{"compound": "ordered Hg0.25Zn0.75S", "space_group": "Pmn21, no. 31", "method": "r2SCAN", "vibrational free energy F_vib at T = 50 K [meV per atom]": 36, "vibrational free energy F_vib at T = 100 K [meV per atom]": 31, "vibrational free energy F_vib at T = 200 K [meV per atom]": 12, "vibrational free energy F_vib at T = 298 K [meV per atom]": -17, "vibrational free energy F_vib at T = 600 K [meV per atom]": -148, "vibrational free energy F_vib at T = 1000 K [meV per atom]": -380}